At the r²SCAN+rVV10 shifted to the HSE06 gap level, ordered InSe0.5S0.5 (space group R3m) shows a theoretical onset energy in excess of the band gap Eg of 0.66 eV, a threshold energy for direct absorption of 10 per micrometer of 1.84 eV, a 589 nm absorption coefficient due to k-conserving transitions of 30 per μm and a maximum theoretical PV efficiency for a 0.5-micrometer-thick absorber (direct absorption only) of 10.9 %.

According to r²SCAN+rVV10 shifted to the HSE06 gap, Na2PaSe3 (space group C2/m) has a theoretical onset energy in excess of the band gap Eg of 0.00 eV, a threshold energy for direct absorption of 10 per micrometer of 4.32 eV, a 589 nm absorption coefficient due to k-conserving transitions of 0.00 per μm and a maximum theoretical PV efficiency for a 0.5-micrometer-thick absorber (direct absorption only) of 11.3 %.